DFT results

When FNO₂Th₂ (R3̄m) is calculated with DFT-r2SCAN, the unit-cell volume (hexagonal axes, 36 atoms) is 545.8 Å³.

When La2RhPt (P21/m) is calculated with DFT-r2SCAN, the cell volume V (Z = 2) is 196.0 Å³.

We ran DFT-HSE06 on thoreaulite (O₆SnTa₂) and found that its cell volume V (36 atoms) is 467.7 Å³.

We ran MACE-MPA-0+D3(BJ) (machine-learned potential) on GeSSe (P3m1) and found that its unit-cell volume is 62.96 Å³ and its number of formula units Z is 1.

We ran DFT-r2SCAN on Ba₅O₁₀Ta₂ (C2) and found that its volume of the unit cell (Z = 2) is 557.6 Å³ and its volume per atom is 16.40 Å³.

When C₂Hf₂Zr (R3̄m) is calculated with DFT-HSE06, the unit-cell volume (hexagonal axes, 15 atoms) is 227.7 Å³ and the volume per atom is 15.18 Å³.

When IrW₃ (Pm3̄n) is calculated with DFT-PBEsol, the volume of the unit cell is 123.1 Å³ and the number of formula units Z is 2.

When TiV2Mn (Immm) is calculated with DFT-PBEsol, the cell volume is 102.8 Å³ and the number of formula units Z is 2.